Simulation summary

monoclinic Li2 Ni19 O32 Si6 (space group C2/m); DFT-HSE06; calculated band-gap energy: 4.11 eV
monoclinic Co1 O6 Se1 Sr1 (space group C2); DFT-HSE06; calculated band-gap energy: 2.82 eV
rhombohedral Sb2 Se2 Te1 (space group R-3m), [11-20], [0001] shear strain component = +1.5%; M06; calculated band-gap energy: 1.59 eV
C4H12N2O13Sr2 (space group P-1); DFT-HSE06; calculated band-gap energy: 4.97 eV
tetragonal Mg1 N1 O1 Sc1 (space group P4/mmm), +2.4% [001] uniaxial strain, lateral dimensions fixed; DFT-r2SCAN; calculated band-gap energy: 1.28 eV
tetragonal Ba3 O5 Zn2 (space group P4/mmm); DFT-r2SCAN; calculated band-gap energy: 0.14 eV
beta-NpBr3; DFT-HSE06; calculated band-gap energy: 3.01 eV
Na2LiTaS4 (space group P-42m), +2% uniaxial strain along [100]; TPSSh; calculated band-gap energy: 4.02 eV